1. sphalerite-type cadmium selenide: r2SCAN volume of the conventional unit cell (Z = 4) 230.8 Å³
2. CoTi2WN5 (Cm): r2SCAN volume of the unit cell 190.1 Å³, number of formula units Z 2
3. copper diphosphide (P21/c): r2SCAN cell volume V (12 atoms) 191.5 Å³
4. AlV (P21/m): SevenNet-0 (machine-learned potential) unit cell volume (4 atoms) 57.28 Å³
5. ReSb7Te16F48 (P1): r2SCAN+rVV10 cell volume (72 atoms) 1328 Å³, volume per atom 18.45 Å³
6. ZnSrSi3 (I4mm): r2SCAN+SOC unit-cell volume (Z = 2) 193.2 Å³
7. AgCs4I3 (Cmmm): r2SCAN conventional cell volume 933.1 Å³, number of atoms in the cell 16
8. Zn2Na2AsP (P-4m2): PET-OMAD-S (machine-learned potential) cell volume 116.0 Å³, number of formula units Z 1